Calculated properties

Q: What does r2SCAN meta-GGA give for Bi3RbCs2Te2SSe3 [P1, No. 1]?
A: The average ε_∞ is 8.469 and the direction-averaged n(0) is 2.910.

Task: estimate the DFT (PBEsol) result for InIrTiSr [F-43m, No. 216] (remark: doubtful).
Answer: average ε_∞ 34.59 and direction-averaged n(0) 5.881

Task: estimate the DFT (PBEsol) result for HgCd2Mg2Se5 [Imm2, No. 44] (remark: doubtful).
Answer: average ε_∞ 6.991 and direction-averaged n(0) 2.644

Q: What does r2SCAN meta-GGA give for AcCuOTe [P4/nmm] (-1% biaxial strain in the (001) plane)?
A: The average ε_∞ is 7.393 and the direction-averaged n(0) is 2.719.

Task: estimate the r2SCAN meta-GGA result for Ta2Sn2O7 [C2/m, No. 12].
Answer: average ε_∞ 5.623 and direction-averaged n(0) 2.371

Task: estimate the r2SCAN meta-GGA result for Li2YScS4 [P2/m].
Answer: average ε_∞ 5.723 and direction-averaged n(0) 2.392

Q: What does DFT (PBEsol) give for Ba5P4 [Cmce, No. 64] (remark: doubtful)?
A: The average ε_∞ is 10.25 and the direction-averaged n(0) is 3.202.

Q: What does DFT (PBEsol) give for VAu3S3Te [R3m, No. 160] (remark: doubtful)?
A: The average ε_∞ is 10.17 and the direction-averaged n(0) is 3.189.

Q: What does r²SCAN+D3(BJ)-ATM give for Be3MgH4F4 [C2, No. 5]?
A: The average ε_∞ is 2.020 and the direction-averaged n(0) is 1.421.

Task: estimate the DFT (PBEsol) result for antifluorite Li2Po.
Answer: average ε_∞ 5.944, direction-averaged n(0) 2.438 and signed birefringence (n_ε − n_ω) 0.000

Task: estimate the r2SCAN meta-GGA result for ThCdK2S4 [P2/m, No. 10].
Answer: average ε_∞ 4.668 and direction-averaged n(0) 2.161

Q: What does DFT (PBEsol) give for SnSeS [I212121, No. 24]?
A: The average ε_∞ is 7.040 and the direction-averaged n(0) is 2.653.